Compound & Space group & Method & Calculated minimum direct energy gap [eV] \\
\hline
Co(N₂H₅)₂(SO₄)₂ & #2 & HSE06 & 5.02 \\